r2SCAN+rVV10 gives rhombohedral MgCdBr4 (No. 166) an electron effective mass for density of states calculations of 0.37 m₀, a 300 K effective density of conduction-band states NC of 5.5e+18 per cm³, an energy difference between the first and second conduction bands of 1.55 eV, a hole effective mass of 3.3 m₀, an effective hole mass for density of states calculations of 6.8 m₀ and a Nv at 300 K of 4.4e+20 per cm³.
r²SCAN predicts that rhombohedral NaSmS2 (No. 166) has an electron effective mass for density of states calculations of 1.4 m₀, a 300 K effective density of conduction-band states NC of 3.9e+19 per cm³, an energy difference between the first and second conduction bands of 2.60 eV, a hole effective mass of 1.4 m₀, an effective hole mass for density of states calculations of 3.7 m₀ and a Nv at 300 K of 1.8e+20 per cm³.
r2SCAN+U predicts that trigonal KTlWF6 (No. 163) has an electron effective mass for density of states calculations of 6.7 m₀, a 300 K effective density of conduction-band states NC of 4.3e+20 per cm³, a separation between the lowest conduction band and the next one of the same spin of 0.00 eV, an absolute energy difference between the majority- and minority-spin conduction band edges of 0.58 eV, a hole effective mass of 5.8 m₀ and an effective hole mass for density of states calculations of 4.3 m₀.
r2SCAN+U gives β2-Na2UF6 an electron effective mass for density of states calculations of 35 m₀, a 300 K effective density of conduction-band states NC of 5.2e+21 per cm³, a separation between the lowest conduction band and the next one of the same spin of 0.10 eV, an effective hole mass for density of states calculations of 41 m₀, a Nv at 300 K of 6.5e+21 per cm³ and an energy separation to the next valence band of the same spin of 0.08 eV.
r2SCAN+rVV10 predicts that tetragonal FrNa2PS4 (No. 121) has an electron effective mass for density of states calculations of 0.80 m₀, a 300 K effective density of conduction-band states NC of 1.8e+19 per cm³, an energy difference between the first and second conduction bands of 1.61 eV, a hole effective mass of 1.8 m₀, an effective hole mass for density of states calculations of 3.3 m₀ and a Nv at 300 K of 1.5e+20 per cm³.
r²SCAN predicts that orthorhombic Na3IO4 (No. 31) has an electron effective mass for density of states calculations of 2.7 m₀, a 300 K effective density of conduction-band states NC of 1.1e+20 per cm³, an energy difference between the first and second conduction bands of 0.00 eV, a hole effective mass of 6.2 m₀, an effective hole mass for density of states calculations of 10 m₀ and a Nv at 300 K of 8.3e+20 per cm³.
r²SCAN predicts that MnScN2 (C2/m) has an electron effective mass for density of states calculations of 1.8 m₀, a 300 K effective density of conduction-band states NC of 6.1e+19 per cm³, a separation between the lowest conduction band and the next one of the same spin of 0.75 eV, a hole effective mass of 3.2 m₀, an effective hole mass for density of states calculations of 7.6 m₀ and a Nv at 300 K of 5.3e+20 per cm³.
r2SCAN+rVV10 gives triclinic LiPtH2F8 (No. 2) an electron effective mass for density of states calculations of 10 m₀, a 300 K effective density of conduction-band states NC of 8.2e+20 per cm³, a separation between the lowest conduction band and the next one of the same spin of 2.83 eV, an absolute energy difference between the majority- and minority-spin conduction band edges of 2.62 eV, a hole effective mass of 24 m₀ and an effective hole mass for density of states calculations of 20 m₀.